Computed values

γ-brass Ag5Zn8; r2SCAN meta-GGA; Ag 4d partial density of states at the Fermi level per eV per Ag atom: 0.018; Zn 3d partial density of states at the Fermi level per eV per Zn atom: 0.002